Calculated properties

Compound  Symmetry  Method  Spectral position of the reflectivity minimum [nm]  Reflectance at the dip [%]
tetragonal Sn4AgMg3Sr2  P-4m2  DFT (r2SCAN)  610  41
orthorhombic Cu2Ca3Si3  Cmcm  DFT (r2SCAN)  720  44